1. orthorhombic In₂W₃O₁₂: DFT-HSE06 unit cell volume 1298 Å³, number of formula units Z 4
2. WF₃ (R3̄): r²SCAN+U unit cell volume (hexagonal axes, 24 atoms) 352.1 Å³
3. Fe₅Al₄Si (P4/mmm): DFT-r2SCAN unit cell volume 120.4 Å³, number of formula units Z 1, volume per atom 12.04 Å³
4. NaNdVO₄ (P4̄2₁m): r²SCAN+U unit cell volume 349.7 Å³, number of formula units Z 4